Simulation summary

monoclinic Na₂Pt₂P₂SO₇ (Cm) | GGA-PBEsol (remark: doubtful) | electron effective mass: 1.10 m_e
monoclinic NaPb₂ScCl₈ (P2/m) | r2SCAN+rVV10 | formation energy: -1.88 eV/atom